1. H3O5LiS (Pna2_1, No. 33), native oxygen interstitial (O_i): r2SCAN with HSE06 band edges zero-phonon line for hole capture in charge state -2 4.55 eV, emission linewidth at 300 K for hole capture by the -2 charge state 1.02 eV
2. stannite CdAg2GeSe4, cadmium antisite on the germanium site (Cd_Ge): r2SCAN+rVV10 with HSE06 band edges 0–0 transition energy for electron capture starting from charge state 0 0.47 eV, structural relaxation energy after a defect of charge 0 captures an electron 0.07 eV, emission maximum assuming radiative electron capture by a center of charge 0 0.40 eV, FWHM at 300 K of the luminescence from electron capture by a centre of charge 0 0.14 eV